{"formula": "ScPdIn₅", "sg": "#123", "xc": "r²SCAN", "energy above hull [meV/atom]": 14, "cohesive energy [eV/atom]": 3.30, "states at Fermi level [per eV per atom]": 0.38, "unenhanced Sommerfeld coefficient [mJ/(mol K²)]": 6.37, "density [g/cm³]": 7.72}